Formula, Symmetry, Method, Calculated E_gap [eV]
NbWRhCu, Pmm2, HSE, 0.0
Al2 O12 P3 Rb3, Cmc21, HSE, 6.3